Calculated properties

According to r2SCAN with spin–orbit coupling, p-type carriers in Ga4AlSb5 (R3m) (remark: The undoped crystal's own electrons and holes change the coefficient by 10 μV/K or more up to 10¹⁸ per cm³ at 600 K and up to 10¹⁹ at 900 K, and the second set's often at heavier doping and lower temperature too. Those values, of which some even have their sign reversed, hang on the gap, and on giving electrons and holes the same relaxation time. r2SCAN usually makes a gap too narrow. HSE06 gives these bands a gap of 0.76 eV) has an absolute Seebeck coefficient S(T = 300 K) at doping level N = 1e+18 cm⁻³ of 391 μV K⁻¹, an absolute Seebeck coefficient S(T = 300 K) at doping level N = 1e+19 cm⁻³ of 202 μV K⁻¹ and an absolute Seebeck coefficient S(T = 300 K) at doping level N = 1e+20 cm⁻³ of 63 μV K⁻¹.